Calculated properties

formula, symmetry, functional, isochoric heat capacity (50 K) [J/(mol K)], isochoric heat capacity (100 K) [J/(mol K)], isochoric heat capacity (200 K) [J/(mol K)], isochoric heat capacity (298 K) [J/(mol K)], isochoric heat capacity (600 K) [J/(mol K)], isochoric heat capacity (1000 K) [J/(mol K)], experiment
rock-salt CaO, Fm-3m, DFT-r2SCAN, 3.0, 15.8, 34.6, 41.8, 47.6, 49.0, heat capacity 42.8 J/(mol K)
InSiO3, P-31m, DFT-r2SCAN, 11.0, 28.0, 59.5, 82.5, 110.5, 119.0, -
silver iron oxide (AgFeO4), P-1, r²SCAN+U, 21.0, 52.2, 95.4, 117.0, 139.2, 145.8, -
Hf6N, P-31m, DFT-r2SCAN, 65.1, 119.0, 150.5, 161.7, 170.8, 172.9, -
ordered Mg0.5Cd0.5S, R-3m, DFT-r2SCAN, 12.4, 29.4, 42.6, 46.4, 49.0, 49.6, -
Ba4SiP4, P-43n, r²SCAN+rVV10, 83.7, 146.7, 194.4, 208.8, 220.5, 223.2, -
rubidium silver phosphide (Rb3Ag3P2), R-3m, r²SCAN+rVV10, 105.6, 152.8, 183.2, 191.2, 197.6, 198.4, -
PdSi4P4, P1, DFT-r2SCAN, 27.0, 79.2, 152.1, 185.4, 213.3, 220.5, -
arsenopyrite-type rhodium diantimonide (RhSb2), -, DFT-r2SCAN, 22.2, 50.1, 66.9, 71.1, 73.8, 74.4, -
strontium gold fluoride (SrAu2F8), I422, DFT-r2SCAN, 72, 135, 201, 232, 262, 270, -
BaCd2P2, P-3m1, r²SCAN+rVV10, 48.5, 84.5, 110.5, 118.0, 123.0, 124.0, -
uranium rhodium carbide (U2RhC2), I4/mmm, DFT-r2SCAN, 35.5, 65.0, 94.5, 108.0, 120.0, 123.0, -